First-principles data

hexagonal C40 TiSi2(0001) surface
functional: r²SCAN
workfunction: 3.79 eV
experiment: TiSi2 (Fddd): work function = 4 eV (approximate mid-value of reported values)

Cu2MnCr3Se8 [R-3m]
functional: r2SCAN + spin-orbit coupling
local orbital moment on Cu for spin quantisation along the c axis: 0.008 μ_B
m_L(Cu) with spins along the a direction: 0.010 μ_B

Fe5Ir [P4/mmm]
functional: MACE-MPA-0 (machine-learned potential)
E_form: -0.02 eV/atom

Cr3TeBr7 [P3m1]
functional: r2SCAN+U+rVV10 shifted to the HSE06 gap
RI at 589 nm (polarization ⊥ c): 2.73
refractive index for 589 nm light polarised parallel to the c-axis: 2.53

CdSn2As2 [R-3m], +4.5% [11-20]/[1-100] shear strain
functional: LDA
remark: without LO-TO splitting
top zone-centre optical mode: 180 cm-1

LiMnHP2O7 [P-1]
functional: r2SCAN+U
largest local spin moment inside an integration sphere: 4.22 μ_B

Ca11AlAs9 [Iba2]
functional: r²SCAN
volume per atom: 24.7 Å³/atom

BaZn2Si2O7 [Cmcm], N-for-O substitution, 8g (0.19, 0.97, 0.25)
functional: HSE06
(0/+1) CTL above the VBM: 0.39 eV
(0/+1) CTL below the CBM: 4.88 eV
(−1/0) CTL above the VBM: 2.38 eV
(−1/0) CTL below the CBM: 2.89 eV

Fm-3m RbCl(100) on I4/mmm Ca4As2O(001)
functional: r2SCAN+rVV10
work of separation per unit area: 0.71 J m⁻²
minimum interfacial distance: 2.84 Å
dipole-induced potential shift at the interface: -1.40 eV

Sc2O3 [R-3c]
functional: r²SCAN
ΔE_hull: 37 meV atom⁻¹
cohesive energy: 7.14 eV/atom
crystallographic density D_x: 3.92 g/cm^3
experiment: Sc2O3 (Ia-3): cohesive energy = 7.07 eV per atom (heats of formation), density = 3.88 g/cm³

monoclinic double perovskite Sr2CaMoO6, hole carriers
functional: r2SCAN + spin-orbit coupling
remark: The holes are so heavy that they may hop rather than move in bands, which the calculation assumes
Seebeck coefficient at 300 K and a carrier concentration of 1e+18 cm⁻³: 815 μV/K
Seebeck coefficient at 300 K and a carrier concentration of 1e+19 cm⁻³: 616 μV/K
Seebeck coefficient at 300 K and a carrier concentration of 1e+20 cm⁻³: 418 μV/K
Seebeck coefficient at 300 K and a carrier concentration of 1e+21 cm⁻³: 219 μV/K

Cr2ReO6 [P42/mnm]
functional: HSE06 fit to orders, Monte Carlo
T_C from J_ij fitted to HSE06 energies of spin configurations: 81 K

LaAgCdP2 [P3m1]
functional: BEEF-vdW
direction-averaged hole mass m_h (harmonic mean): 0.289 m_e

Y5Ni10Cu2 [Imm2], spin polarization neglected
functional: r²SCAN
crystallographic density D_x: 7.24 g/cm^3
cohesive energy: 4.71 eV/atom
electronic DOS g(E_F): 0.488 per eV per atom

Y2Cu2In [P4/mbm]
functional: r²SCAN
pressure derivative of the highest mode frequency: 4.0 cm-1/GPa
−d ln ω_max/d ln V: 1.58
minimum mode Grüneisen parameter γ_min (ω ≥ 50 cm-1): 0.8
volumetric elastic modulus: 77 GPa

MgCuAl [Imma]
functional: r²SCAN
spectral width of the indefinite-permittivity range: 0.00 eV
average interband contribution to Im(ε) in the 800–2500 nm range: 54

SrRhSn [C2/m]
functional: r²SCAN
V_zz(Sr): -5.04 ×10²¹ V/m²
asymmetry parameter η of the Sr EFG tensor: 0.53
abs(C_Q) for Sr: 37.2 MHz
maximum strontium nuclear quadrupole resonance (NQR) frequency: 6.06 MHz
V_zz(Rh): 8.64 ×10²¹ V/m²
asymmetry parameter η of the Rh EFG tensor: 0.13

Y2Bi2O7 [P21]
functional: HSE06
calculated direct gap E_g^dir: 2.39 eV
calculated E_g^SOC: 2.40 eV
calculated minimum direct band gap with spin-orbit coupling: 2.41 eV

KCaSbBr2Cl4 [C2]
functional: r²SCAN
E_form: -1.80 eV/atom

ordered TaNi2Al1.5Ga1.5 [I4/mmm], fixed V2Ni4Al3Ga3 cell
functional: r2SCAN+rVV10
density of states within about 0.4 eV of the Fermi energy: 0.396 states/eV per atom

ordered MgSn0.5Si0.5P2 [I-4], hole carriers
functional: HSE06 + spin-orbit coupling
peak relaxation-time-normalized power factor at 300 K: 22 ×10¹⁰ W/(m K² s)
peak relaxation-time-normalized power factor at 600 K: 59 ×10¹⁰ W/(m K² s)
peak relaxation-time-normalized power factor at 900 K: 79 ×10¹⁰ W/(m K² s)

Zr2Pt3Au3 [R32]
functional: r²SCAN
bare plasma frequency ω_pl: 3.31 eV
root-mean-square Fermi velocity: 4.16 ×10⁵ m/s
bulk resistivity × electron mean free path: 21.8 ×10⁻¹⁶ Ω m²
lowest free-carrier plasma energy: 3.03 eV
plasma frequency along the direction where it is highest: 3.44 eV
ρλ product along the best axis: 20.0 ×10⁻¹⁶ Ω m²

TiCr5 [C2/m], ε_biax = -0.8% in the (010) plane
functional: r²SCAN
lattice constant a: 8.612 Å
lattice constant b: 4.098 Å
c-axis lattice parameter: 4.945 Å
crystallographic density D_x: 7.149 g/cm^3
mean nearest-neighbour (NN) spacing: 2.460 Å
shortest Ti nearest-neighbour distance: 2.472 Å

TeSO4 [Ima2]
functional: HSE06
calculated direct gap E_g^dir: 4.63 eV
calculated E_g^SOC: 4.14 eV
calculated minimum direct band gap with spin-orbit coupling: 4.38 eV

NbVPd [P-1]
functional: r²SCAN
abs. cross section per particle volume (small sphere in water, 400–700 nm): 11 μm²/μm³
abs. cross section per particle volume (small sphere in water, 700–1350 nm): 3.5 μm²/μm³

CsAs4F13 [I-4], hole carriers
functional: HSE06 + spin-orbit coupling
remark: The holes are so heavy that they may hop rather than move in bands, which the calculation assumes
Seebeck coefficient at 900 K and a carrier concentration of 1e+18 cm⁻³: 798 μV/K
Seebeck coefficient at 900 K and a carrier concentration of 1e+19 cm⁻³: 600 μV/K
Seebeck coefficient at 900 K and a carrier concentration of 1e+20 cm⁻³: 402 μV/K
Seebeck coefficient at 900 K and a carrier concentration of 1e+21 cm⁻³: 204 μV/K

LaSbS2Br2 [P21/c], Br antisite on the S site, Wyckoff position 4e (0.16, 0.07, 0.81), at the chemical potential limit most favorable to the defect
functional: r2SCAN+rVV10 with HSE06 band edges
remark: further charges may be stable
E_form (E_F at midgap): 0.69 eV

Sr2Sb2O7 [Imma]
functional: r²SCAN
min. optical phonon freq. at Γ (imag. as negative): 60.38 cm-1

CdMn2SnCl8 [P2/m]
functional: r2SCAN+U+rVV10
minimum Mn–Cl interatomic distance: 2.54 Å
minimum Cd–Cl interatomic distance: 2.61 Å
minimum Sn–Cl interatomic distance: 2.79 Å

Rh3S8 [R-3]
functional: r²SCAN
K_0: 108 GPa

Gd3Sc5O12 [Ia-3d]
functional: r²SCAN
ΔE_hull: 91 meV atom⁻¹
cohesive energy: 7.04 eV/atom
crystallographic density D_x: 5.54 g/cm^3

non-crystalline Hf24.6Y12.3Al4.1O29.5N29.5
functional: r2SCAN+rVV10
remark: a learned potential made the glass
mass density ρ_m: 7.99 g/cm^3